Computed values

Q: What does r2SCAN+U give for MnGaF3 (Cmcm)?
A: The net magnetic moment is 0.00 μB/formula unit.

Task: estimate the DFT (r2SCAN) result for BaPbF6 (barium hexafluoroplumbate(IV)) (C2/m).
Answer: net magnetic moment 0.00 μB/formula unit

Q: What does DFT (r2SCAN) give for K3CuF6 (Ia-3) (remark: the magnetic order is undecided)?
A: The net magnetic moment is 2.0 μB/formula unit.

Task: estimate the revTPSS result for LaAuCo2 (R3m) (remark: another spin order may be lower).
Answer: net magnetic moment 2.65 μB/formula unit

Task: estimate the DFT (r2SCAN) result for Tc2Si (I4/mmm).
Answer: net magnetic moment 0.00 μB/formula unit

Q: What does r2SCAN+rVV10 give for PON (phosphoryl nitride) (P-1)?
A: The net magnetic moment is 0.00 μB/formula unit.

Task: estimate the DFT (r2SCAN) result for BeAlSiO3N (P63/m).
Answer: net magnetic moment 0.00 μB/formula unit

Task: estimate the r2SCAN+rVV10 result for BiSb2Se5 (P21/m).
Answer: net magnetic moment 0.00 μB/formula unit

Q: What does DFT (r2SCAN) give for BaSrSiO4 (P212121)?
A: The net magnetic moment is 0.00 μB/formula unit.

Task: estimate the DFT (PBEsol) result for TiTaNi4 (F-43m).
Answer: net magnetic moment 0.02 μB/formula unit

Task: estimate the DFT (r2SCAN) result for Zn3WO6 (P63/mcm).
Answer: net magnetic moment 0.00 μB/formula unit

Task: estimate the DFT (r2SCAN) result for Mn4SiB (P3m1).
Answer: net magnetic moment 3.58 μB/formula unit